First-principles data

Q: What does r²SCAN+rVV10 give for MoSn3As6 in #4?
A: The magnetic moment per formula unit is 0.00 μB.

Q: What does HSEsol give for Cr2F5 in #15 (remark: other calculations of this phase find no net moment)?
A: The magnetic moment per formula unit is 7.0 μB.

Task: estimate the Hartree-Fock result for CaMnSb2 in #129.
Answer: magnetic moment per formula unit 0.00 μB

Task: estimate the BEEF-vdW result for CrPt2Cu in #123.
Answer: magnetic moment per formula unit 0.00 μB

Task: estimate the r²SCAN+U+rVV10 result for α-Cu(IO3)2.
Answer: magnetic moment per formula unit 0.00 μB

Q: What does r²SCAN+rVV10 give for Fe3Ir8 in C2/m?
A: The magnetic moment per formula unit is 3.15 μB.

Task: estimate the PBEsol result for Gd3MoO6 in #148 (remark: doubtful: the cells may be in different spin or electronic states, so their differences needn't come from the stated change).
Answer: magnetic moment per formula unit 21.0 μB

Q: What does r2SCAN give for Zr2Zn3Ga3 in #69?
A: The magnetic moment per formula unit is 0.00 μB.